MgZnO2 [P3m1] was studied in DFT (PBEsol), where its unit cell volume equals 47.42 Å³ and its number of formula units Z equals 1. C2SnV4Zn [P-6m2] was studied in PET-MAD-S 1.6 (machine-learned potential), where its unit cell volume equals 100.8 Å³ and its number of atoms in the cell equals 8. BaCaNb2O6 [P4/mmm] was studied in DFT (PBE), where its conventional cell volume equals 134.8 Å³ and its number of formula units Z equals 1. Within DFT (r2SCAN), Ca2Fe2O7 [Fd-3m] is found to have a unit cell volume (88 atoms) of 953.9 Å³. Within SevenNet-l3i5 (machine-learned potential), CuO4Zn3 [Pm-3m] is found to have a conventional cell volume of 80.07 Å³ and a number of atoms in the cell of 8. S3Se [Im-3m] was studied in rev-vdW-DF2, where its cell volume (Z = 2) equals 150.2 Å³ and its volume per atom equals 18.78 Å³. S2Zr [R-3m] was studied in r²SCAN+rVV10, where its cell volume V (hexagonal axes, 9 atoms) equals 210.7 Å³ and its volume per atom equals 23.41 Å³. Within DFT (PBE), MgWO4 [P63mc] is found to have a volume of the unit cell of 321.4 Å³ and a number of formula units Z of 2.